Calculated properties

r2SCAN + SOC predicts that CrF12Ta2 (P-1) has a m_orb(Cr) for M ∥ [1 −0.63 0.43] of -0.040 Bohr magnetons.
r2SCAN+U ΔSCF, scaled to measurement predicts that Ba2Br2CsH5Na2 (I4/mmm) has an estimated E_abs (Ce³⁺, lowest 4f→5d) of 3.28 eV.
r2SCAN+rVV10 gives As2BaMgSr (Cmc21) a calculated VBM–CBM gap of 1.39 eV.
r2SCAN+U predicts that hexagonal MnO3Tm (P63cm) (remark: 4f levels left out) has a distance to the convex hull of 0.0 meV per atom, a mass density of 7.53 g/cm³ and a net magnetic moment excluding 4f moments of 1.33 μB per formula unit.
r2SCAN gives Ac2O7Sn2 (Fd-3m) a minimum Sn–O interatomic distance of 2.10 Å and a minimum Ac–O interatomic distance of 2.37 Å.
r2SCAN gives MoO8Sc2Zr(112) (Cmmm) (O-terminated, with 3 O beneath, from the bulk band edges) a surface ionization energy of 7.22 eV.
r2SCAN predicts that Al2NiPt2Ru3 (P4/mmm) (+5.4% shear strain between [001] and [110]) has an electronic density of states near the Fermi level (within about 0.2 eV) of 0.921 states/eV per atom, a strain energy per atom of 21.23 meV per atom and a shear stress component of 9.363 GPa.
r2SCAN predicts that Sn substituting for Ta in Ti2Ta2C3 (P-1) (1 in 8) has a lattice constant a of 3.139 Å, a cell length b of 5.328 Å, a lattice constant c of 5.449 Å, a ⟨dNN⟩ (dopant site, 5-fold coordination) of 2.368 Å and a ΔV_atom/V_atom of 1.145 %.
r2SCAN gives Ti5O2 (C2/c) a ρλ along the worst axis of 40.3 ×10⁻¹⁶ Ω m².
r2SCAN predicts that Zr2VMn3 (P63/mmc) has a principal EFG component Vzz at the Zr site of -1.12 ×10²¹ V/m², an asymmetry parameter of the electric field gradient at Zr of 0.00, an abs(CQ) for Zr of 4.76 MHz, a highest nuclear quadrupole resonance frequency of zirconium of 1.43 MHz, a principal EFG component Vzz at the V site of -0.22 ×10²¹ V/m² and an asymmetry parameter of the electric field gradient at V of 0.00.
HISS predicts that Rb2Pb3Te5 (C2/m) (on the lattice of Rb2Ge3Te5) has a calculated minimum direct band gap of 0.599 eV.
r2SCAN predicts that Al2Ir2MnNiV2 (P-4m2) has a Curie point Tc of 567 K, a mean-field transition temperature TMF of 984 K, a Curie–Weiss θ of -1490 K and a width of the magnon spectrum of 388 meV.
r2SCAN gives Sr2RhPtSn4 (Amm2) an imaginary part of the interband dielectric function at 0.5 eV of 41, an imaginary part of the interband dielectric function at 0.75 eV of 27, an imaginary part of the interband dielectric function at 1 eV of 24, an imaginary part of the interband dielectric function at 1.25 eV of 16, an imaginary part of the interband dielectric function at 1.5 eV of 12 and an imaginary part of the interband dielectric function at 2 eV of 12.
r2SCAN+rVV10 gives C6H3Br3O2 (P212121) a C 2p PDOS per atom integrated over occupied states of 2.5, a mean energy of the filled carbon 2p states measured from the valence band edge of -5.49 eV, a H 1s PDOS per atom integrated over occupied states of 0.5, a mean energy of the filled hydrogen 1s states measured from the valence band edge of -7.46 eV, an O 2p PDOS per atom integrated over occupied states of 4.6 and a mean energy of the filled oxygen 2p states measured from the valence band edge of -5.59 eV.
HSE06 gives Bi3La4Te (Fmmm) an electronic density of states near the Fermi level (within about 0.4 eV) of 0.273 states/eV per atom.
r2SCAN+rVV10 predicts that CsNa5Sb2 (Immm) has an average Cs Bader charge of 0.71 e, an average Na Bader charge of 0.76 e and an average Sb Bader charge of -2.25 e.
PBEsol predicts that AlLiO4Zn2 (I-42m) has a K0 of 121 GPa.
HSE06 predicts that electron carriers in Ge2MgTb2 (P4/mbm) has a Seebeck coefficient (1e+18 cm⁻³ doping, 900 K) of 5 μV K⁻¹, a Seebeck coefficient (1e+19 cm⁻³ doping, 900 K) of 5 μV K⁻¹, a Seebeck coefficient (1e+20 cm⁻³ doping, 900 K) of 5 μV K⁻¹ and a Seebeck coefficient (1e+21 cm⁻³ doping, 900 K) of 5 μV K⁻¹.
HSE06 predicts that GaO2Rb (Pbca) has a calculated VBM–CBM gap of 4.88 eV.
r2SCAN with HSE06 band edges gives Mg on Y's site in CaY2ZrO6 (R3) (site 3a at 0 0 0.22) a zero-phonon line (ZPL) for electron capture at q = 0 of 4.80 eV, a reorganisation energy λ for electron capture by a centre of charge 0 of 1.31 eV, an average phonon energy ⟨ħω⟩ for electron trapping at a defect of charge 0 of 50 meV, a lower bound on the Huang–Rhys factor S for electron capture in charge state 0 of 26.4, a configuration-coordinate crossing-point barrier for electron capture by the 0 charge state of 2.34 eV and a PL peak position for radiative electron capture by the 0 charge state of 3.50 eV.
r2SCAN predicts that Sr3Zn11 (Immm) has an absorption cross section per unit volume of a small sphere in water from 400 to 700 nm of 16 μm²/μm³ and an absorption cross section per unit volume of a small sphere in water from 700 to 1350 nm of 3.6 μm²/μm³.
r2SCAN with HSE06 band edges predicts that a Te antisite on the Ge site in GeMgO6Te (P-31c) (remark: further charges may be stable) has a (2+/+) CTL above the VBM of 3.20 eV, a (2+/+) CTL below the CBM of 1.52 eV, a (+/0) CTL above the VBM of 3.25 eV and a (+/0) CTL below the CBM of 1.48 eV.
BEEF-vdW gives LaLuMgO6Si (R3) a calculated VBM–CBM gap of 4.56 eV.
r2SCAN predicts that CrMn3Ta4 (P4/mmm) has a real part of the relative permittivity at 633 nm of 16 and an imaginary part of the dielectric function at 633 nm of 30.
r2SCAN predicts that CoScZn11 (C2/m) has a mass density of 7.33 g/cm³.
r2SCAN+U predicts that Cu2FeO4 (Pm) has a distance to the convex hull of 110 meV per atom and a mass density of 5.72 g/cm³.
r2SCAN predicts that Ti2Ru2Si (R-3m) has a V/N of 13.8 Å^3/atom.
r2SCAN gives AgMg3Y3Zn2(10-10) (P-62m) (6.5 Å film) a surface energy γ of 1.30 J/m².
RPA@PBEsol gives HfVN2 (P4/mmm) (remark: doubtful: it includes the strain energy of another functional's geometry) an enthalpy of mixing ΔH_mix from the Fm-3m end members HfN and VN of 26.45 meV per atom.
r2SCAN predicts that Mg23TeY6 (Fm-3m) has a reflectivity at 450 nm of 68 %, a reflectivity at 550 nm of 66 %, a reflectivity at 633 nm of 65 % and a reflectivity at 650 nm of 65 %.
OFR2 gives YRhC2 (Amm2) (-2% uniaxial strain along [010]) (remark: doubtful) an average Fermi velocity of 3.396 10⁵ m/s.
r2SCAN + SOC gives holes in BiLaO6Sr2 (R-3) a Seebeck coefficient (1e+18 cm⁻³ doping, 600 K) of 837 μV K⁻¹, a Seebeck coefficient (1e+19 cm⁻³ doping, 600 K) of 639 μV K⁻¹, a Seebeck coefficient (1e+20 cm⁻³ doping, 600 K) of 441 μV K⁻¹ and a Seebeck coefficient (1e+21 cm⁻³ doping, 600 K) of 248 μV K⁻¹.